DFT results

formula & symmetry & method & remark & result \\
\hline
fluorite ceric oxide & - & DFT-r2SCAN & - & volume of the conventional unit cell 160.8 Å³; number of atoms in the cell 12 \\
Cu & Fm-3m & revTPSS & - & volume of the unit cell (4 atoms) 45.39 Å³; volume per atom 11.35 Å³ \\
Zn₄CrLa & P-62m & DFT-PBE & - & unit cell volume (18 atoms) 343.1 Å³ \\
tetragonal CaRh$_{2}$P$_{2}$ & I4/mmm, #139 & DFT-PBE & - & unit cell volume (10 atoms) 160.6 Å³ \\
Cs3ScF6 & I4/m & PET-MAD-S 1.6 (machine-learned potential) & - & cell volume V (20 atoms) 436.3 Å³ \\
orthorhombic LaSeCl & Pnma, #62 & DFT-r2SCAN & - & conventional cell volume (12 atoms) 304.7 Å³ \\
tetragonal TaOsIrZn & P4$_{2}$/mmc, #131 & DFT-r2SCAN & - & unit-cell volume (Z = 2) 118.5 Å³; volume per atom 14.81 Å³ \\
monoclinic SrNbS$_{2}$ & C2/c, #15 & DFT-r2SCAN & - & cell volume V 342.1 Å³; number of atoms in the cell 16 \\
Sb2S2Te & I41md & rev-vdW-DF2 & - & unit cell volume (Z = 4) 595.6 Å³; volume per atom 29.78 Å³ \\
monoclinic bismuth selenide bromide & P2$_{1}$/m, #11 & rVV10 & - & volume of the conventional unit cell (Z = 2) 197.6 Å³; volume per atom 32.94 Å³ \\
tetragonal GaAl$_{2}$N$_{2}$P & I-4m2, #119 & PET-OMat-S (machine-learned potential) & - & cell volume V 166.6 Å³; number of atoms in the cell 12 \\
tetragonal lithium scandium oxide & I4$_{1}$/amd, #141 & DFT-r2SCAN & - & unit-cell volume 162.1 Å³; number of formula units Z 4; volume per atom 10.13 Å³ \\
orthorhombic MnSnSb$_{2}$O$_{8}$ & Cmmm, #65 & SevenNet-l3i5 (machine-learned potential) & not the ground state & volume of the conventional unit cell 298.4 Å³; number of formula units Z 2; volume per atom 12.43 Å³ \\
Au2CdSiTe4 & I-42m & r²SCAN+D3(BJ) & - & conventional cell volume 484.8 Å³; number of formula units Z 2 \\
monoclinic YInN$_{2}$ & C2/m, #12 & DFT-PBEsol & - & conventional cell volume (24 atoms) 323.4 Å³ \\
monoclinic Hf$_{2}$Ti$_{2}$Si$_{3}$Ge & Pm, #6 & DFT-PBE & - & unit cell volume 131.4 Å³; number of formula units Z 1 \\